First-principles data

formula; symmetry; theory; N(E_F) including spin-orbit coupling [per eV per atom]
La₃Au₇Ge₄; C2/m; r²SCAN; 0.35